Simulation summary

Formula; Symmetry; Functional; Result
YZrNbH3; P4/nmm, no. 129; r2SCAN; volume of the unit cell (Z = 2) 156.4 Å³
vivianite-type Ni3(PO4)2·8H2O; -; r2SCAN+U+rVV10; unit cell volume (74 atoms) 567.6 Å³
Se2I; C2/m, no. 12; HSE06+D3(BJ); volume of the unit cell (Z = 4) 351.0 Å³
half-Heusler ScPdSb; -; PET-OMAD-S (machine-learned potential); cell volume V (12 atoms) 249.1 Å³